Computed values

cubic WMnO4 (F-43m) by r²SCAN+U -> volume of the unit cell (Z = 4) 668.9 Å³
PdSi (Pm-3m) by rev-vdW-DF2 -> volume of the unit cell (Z = 1) 28.83 Å³